Computed values

RaSn₂O₂(OH)₂ (P2₁/m, #11) by r2SCAN+rVV10 → DOS effective mass m*_DOS (holes) 2.5 m₀, N_v at 300 K 1e+20 cm⁻³, splitting of the top two valence bands 0.51 eV
PtN2S2 (C2/m) by r2SCAN+rVV10 → DOS effective mass m*_DOS (holes) 14 m₀, N_v at 300 K 1.3e+21 cm⁻³, splitting of the top two valence bands 0.04 eV